DFT results

We ran HSE06 hybrid DFT on the orthorhombic Sr2Ga2O5(0 1 0) surface (space group Pbca, orthorhombic) (top layer Sr, then half a plane of Sr and O, from the bulk band edges) and found that its surface electron affinity is -0.8 eV. When tetragonal Sc2Mg2CuAgAu2 (space group P-4m2, tetragonal) is calculated with r2SCAN meta-GGA, the colour CIELAB (L*) is 76, the colour CIELAB (a*) is 2, the colour CIELAB (b*) is 10 and the colour CIELAB (C*) is 10. When monoclinic Mo2Rh5Pt2 (space group C2/m, monoclinic) is calculated with r2SCAN meta-GGA, the field gradient Vzz (Mo) is 1.08 ×10²¹ V/m², the quadrupole coupling size (Mo) is 0.577 MHz and the highest NQR line (Mo) is 0.165 MHz. When the hexagonal Na2MgSn(0001) surface (space group P63/mmc, hexagonal) (top layer Na, then MgSn) is calculated with r2SCAN meta-GGA, the tensile surface stress averaged over directions is 0.4 N/m. We ran DFT (PBEsol) on tetragonal Cs3TaO4 (space group I-42m, tetragonal) and found that its bulk modulus is 29 GPa. We ran r2SCAN+U on monoclinic CuNiCr2O8 (space group C2/m, monoclinic) and found that its energy of formation is -1.5 eV/atom. When orthorhombic Ba2IrPtSn4 (space group Amm2, orthorhombic) is calculated with r2SCAN meta-GGA, the electrons per atom (filled shells, Sn 5s) is 1.6, the band centre from the Fermi level (filled shells, Sn 5s) is -7.34 eV, the electrons per atom (filled shells, Sn 5p) is 2.9 and the band centre from the Fermi level (filled shells, Sn 5p) is -2.92 eV. When monoclinic Fe4Pt3Pd (space group C2/m, monoclinic) is calculated with EAM (force field), the shear modulus (Hill average) is 57.73 GPa, the Young's modulus (Hill average) is 158.4 GPa, the Poisson's ratio (Hill average) is 0.372, the longitudinal speed of sound in a polycrystal is 4.387 km/s, the transverse speed of sound in a polycrystal is 1.981 km/s and the elastic Debye temperature is 283.5 K. When n-type conduction in tetragonal BaAg2GeS4 (space group I-42m, tetragonal) is calculated with HSE06 + SOC, the highest power factor over relaxation time (300 K) is 2.0 ×10¹⁰ W/(m K² s), the highest power factor over relaxation time (600 K) is 5.6 ×10¹⁰ W/(m K² s) and the highest power factor over relaxation time (900 K) is 12 ×10¹⁰ W/(m K² s). When orthorhombic ordered Ta0.5Nb0.5B2 (space group Immm, orthorhombic) is calculated with r2SCAN meta-GGA, the electrons per atom (filled shells, Ta 5d) is 3.9, the band centre from the Fermi level (filled shells, Ta 5d) is -4.95 eV, the electrons per atom (filled shells, Nb 4d) is 4.2, the band centre from the Fermi level (filled shells, Nb 4d) is -4.61 eV, the electrons per atom (filled shells, B 2p) is 2.5 and the band centre from the Fermi level (filled shells, B 2p) is -6.52 eV. We ran r2SCAN + SOC on n-type conduction in tetragonal AgBiCr4O14 (space group I4, tetragonal) (remark: The electrons are so heavy that they may hop rather than move in bands, which the calculation assumes) and found that its Seebeck coefficient at 600 K (doping 1e+18 per cm³) is -806 μV/K, its Seebeck coefficient at 600 K (doping 1e+19 per cm³) is -608 μV/K, its Seebeck coefficient at 600 K (doping 1e+20 per cm³) is -410 μV/K and its Seebeck coefficient at 600 K (doping 1e+21 per cm³) is -213 μV/K. When the copper vacancy in cubic Tb3Cu3Sb4 (space group I-43d, cubic) is calculated with r2SCAN with HSE06 band edges (remark: 4f levels left out), the transition level above valence band (0/-1) is 0.01 eV and the transition level below conduction band (0/-1) is 0.56 eV.